Calculated properties

Y3RhTe (P21/m) by r²SCAN+rVV10 -> convex hull distance ΔE_hull 126 meV atom⁻¹, cohesive energy E_c 5.18 eV atom⁻¹, N(E_F) 0.66 per eV per atom, band value of the electronic specific heat coefficient 7.80 mJ/(mol K²), ρ_calc 5.75 g/cc, SOC-corrected formation energy -0.901 eV atom⁻¹
FeRu (P4/mmm) by r2SCAN meta-GGA -> convex hull distance ΔE_hull 48 meV atom⁻¹, cohesive energy E_c 5.43 eV atom⁻¹, N(E_F) 0.72 per eV per atom, band value of the electronic specific heat coefficient 3.38 mJ/(mol K²), ρ_calc 9.99 g/cc
Sr2Ca5Ni2 (Cmce) by r2SCAN meta-GGA -> convex hull distance ΔE_hull 57 meV atom⁻¹, cohesive energy E_c 2.59 eV atom⁻¹, N(E_F) 0.64 per eV per atom, band value of the electronic specific heat coefficient 13.59 mJ/(mol K²), ρ_calc 2.57 g/cc
Ba2CuPO (P21/m) by r2SCAN meta-GGA -> Cv (T = 50 K) 45.0 J/(mol K), Cv (T = 100 K) 83.0 J/(mol K), Cv (T = 200 K) 109.5 J/(mol K), Cv (T = 298 K) 117.5 J/(mol K), Cv (T = 600 K) 123.0 J/(mol K), Cv (T = 1000 K) 124.0 J/(mol K)
Ti5Co3 (P4/mmm) by PBEsol+DMFT -> Sommerfeld coefficient γ 27.920 mJ/(mol K²)
TiCo2Ge (Fm-3m) by PBEsol+DMFT -> Sommerfeld coefficient γ 25.424 mJ/(mol K²)
V4AuC2Sb (P-6m2) by r2SCAN meta-GGA -> convex hull distance ΔE_hull 111 meV atom⁻¹, cohesive energy E_c 5.34 eV atom⁻¹, N(E_F) 0.56 per eV per atom, band value of the electronic specific heat coefficient 10.56 mJ/(mol K²), ρ_calc 8.73 g/cc, SOC-corrected formation energy -0.363 eV atom⁻¹
Ni2RuPtAl4 (R-3m) by r2SCAN meta-GGA -> convex hull distance ΔE_hull 70 meV atom⁻¹, cohesive energy E_c 5.23 eV atom⁻¹, N(E_F) 0.64 per eV per atom, band value of the electronic specific heat coefficient 12.16 mJ/(mol K²), ρ_calc 8.40 g/cc, SOC-corrected formation energy -0.765 eV atom⁻¹
Hf2N2Se (P63/mmc) by r2SCAN meta-GGA -> Cv (T = 50 K) 22.5 J/(mol K), Cv (T = 100 K) 53.5 J/(mol K), Cv (T = 200 K) 83.5 J/(mol K), Cv (T = 298 K) 100.0 J/(mol K), Cv (T = 600 K) 117.0 J/(mol K), Cv (T = 1000 K) 122.0 J/(mol K)
NbCo3Si4 (R3) by PBEsol+DMFT -> Sommerfeld coefficient γ 18.728 mJ/(mol K²)
InAlBSb3 (Cm) by r2SCAN meta-GGA -> minimum optical phonon frequency ω_min at the Γ point (imaginary modes negative) 50.44 cm-1, mean coefficient of linear thermal expansion at room temperature 5.242 ×10⁻⁶ K⁻¹, Grüneisen coefficient at a temperature of 300 K 0.686, molar heat capacity at constant pressure and 300 K 134.46 J/(mol K), entropy at 298.15 K 196.98 J/(mol K)
Pu2Se3 (Pnma) by r²SCAN+rVV10 -> convex hull distance ΔE_hull 0.0 meV atom⁻¹, cohesive energy E_c 5.03 eV atom⁻¹, N(E_F) 0.05 per eV per atom, band value of the electronic specific heat coefficient 0.60 mJ/(mol K²), ρ_calc 9.41 g/cc, SOC-corrected formation energy -1.884 eV atom⁻¹
Pd2AuZn (P4/mmm) by r2SCAN meta-GGA -> convex hull distance ΔE_hull 0.0 meV atom⁻¹, cohesive energy E_c 3.68 eV atom⁻¹, N(E_F) 0.24 per eV per atom, band value of the electronic specific heat coefficient 2.28 mJ/(mol K²), ρ_calc 13.1 g/cc, SOC-corrected formation energy -0.400 eV atom⁻¹
YRhGa5 (P4/mmm) by r2SCAN meta-GGA -> convex hull distance ΔE_hull 14 meV atom⁻¹, cohesive energy E_c 4.01 eV atom⁻¹, N(E_F) 0.26 per eV per atom, band value of the electronic specific heat coefficient 4.20 mJ/(mol K²), ρ_calc 7.14 g/cc
VCo3Ni12 (P4/mmm) by r2SCAN meta-GGA -> convex hull distance ΔE_hull 34 meV atom⁻¹, cohesive energy E_c 4.70 eV atom⁻¹, N(E_F) 1.15 per eV per atom, band value of the electronic specific heat coefficient 43.5 mJ/(mol K²), ρ_calc 9.02 g/cc
TaW3Mo2 (Cmm2) by PBEsol+DMFT -> Sommerfeld coefficient γ 6.696 mJ/(mol K²)
MgIrPtZn (F-43m) by r2SCAN meta-GGA -> convex hull distance ΔE_hull 60 meV atom⁻¹, cohesive energy E_c 4.51 eV atom⁻¹, N(E_F) 0.27 per eV per atom, band value of the electronic specific heat coefficient 2.52 mJ/(mol K²), ρ_calc 13.88 g/cc, SOC-corrected formation energy -0.486 eV atom⁻¹
ZrAg5 (P4/mmm) by r2SCAN meta-GGA -> convex hull distance ΔE_hull 47 meV atom⁻¹, cohesive energy E_c 3.33 eV atom⁻¹, N(E_F) 0.48 per eV per atom, band value of the electronic specific heat coefficient 6.84 mJ/(mol K²), ρ_calc 9.64 g/cc
NiTe(1 0 0) surface (I4/m), 9.0 Å film by PBEsol+DMFT -> Sommerfeld coefficient γ 4.314 mJ/(mol K²)
ordered Ba0.5Sr0.5RuO3 (P63/mmc), at 2 GPa by PBEsol+DMFT -> Sommerfeld coefficient γ 18.625 mJ/(mol K²)
ScIrH3 (Cmcm) by r2SCAN meta-GGA -> convex hull distance ΔE_hull 0.0 meV atom⁻¹, cohesive energy E_c 4.28 eV atom⁻¹, N(E_F) 0.10 per eV per atom, band value of the electronic specific heat coefficient 1.20 mJ/(mol K²), ρ_calc 9.02 g/cc, SOC-corrected formation energy -0.645 eV atom⁻¹
Ir2CoAl4 (P4/mmm), on the lattice of Cu2CoAl4 by PBEsol+DMFT -> Sommerfeld coefficient γ 10.073 mJ/(mol K²)
Sc4CoAg3 (P4/mmm), +3.6% uniaxial strain along [001] by PBEsol+DMFT -> Sommerfeld coefficient γ 18.320 mJ/(mol K²)
Sc8Ru2Al (Imm2) by r2SCAN meta-GGA -> convex hull distance ΔE_hull 44 meV atom⁻¹, cohesive energy E_c 4.74 eV atom⁻¹, N(E_F) 0.71 per eV per atom, band value of the electronic specific heat coefficient 18.5 mJ/(mol K²), ρ_calc 4.26 g/cc
KNiRhF5 (Imma) by r²SCAN+U -> convex hull distance ΔE_hull 54 meV atom⁻¹, N(E_F) 0.23 per eV per atom, band value of the electronic specific heat coefficient 4.40 mJ/(mol K²), ρ_calc 4.42 g/cc
FeNi4Rh (P6/mmm) by r2SCAN meta-GGA -> convex hull distance ΔE_hull 75 meV atom⁻¹, cohesive energy E_c 4.80 eV atom⁻¹, N(E_F) 0.64 per eV per atom, band value of the electronic specific heat coefficient 9.12 mJ/(mol K²), ρ_calc 9.45 g/cc
Zr4TiZn (P4/mmm) by PBEsol+DMFT -> Sommerfeld coefficient γ 20.250 mJ/(mol K²)
TiNbC2 (R-3m) by r2SCAN meta-GGA -> convex hull distance ΔE_hull 7 meV atom⁻¹, cohesive energy E_c 7.43 eV atom⁻¹, N(E_F) 0.30 per eV per atom, band value of the electronic specific heat coefficient 2.84 mJ/(mol K²), ρ_calc 6.39 g/cc
AgIn2 with Cu substituted for 2 of the 8 Ag atoms and Sn for 2 of the 16 In atoms by r2SCAN meta-GGA -> volume change relative to the constituent elements -4.83 %, Δ_fH -0.0312 eV/atom, E(compound) − E(competing phases) 0.0102 eV/atom
Y3Sc (Imm2) by r2SCAN meta-GGA -> convex hull distance ΔE_hull 35 meV atom⁻¹, cohesive energy E_c 4.06 eV atom⁻¹, N(E_F) 0.87 per eV per atom, band value of the electronic specific heat coefficient 8.20 mJ/(mol K²), ρ_calc 4.11 g/cc
YZrFe4Si4 (P4/mmm) by r2SCAN meta-GGA -> convex hull distance ΔE_hull 15 meV atom⁻¹, cohesive energy E_c 5.27 eV atom⁻¹, N(E_F) 0.34 per eV per atom, band value of the electronic specific heat coefficient 8.1 mJ/(mol K²), ρ_calc 5.74 g/cc
ZrVAg (P4/nmm) by r2SCAN meta-GGA -> convex hull distance ΔE_hull 84 meV atom⁻¹, cohesive energy E_c 4.41 eV atom⁻¹, N(E_F) 0.85 per eV per atom, band value of the electronic specific heat coefficient 6.00 mJ/(mol K²), ρ_calc 7.65 g/cc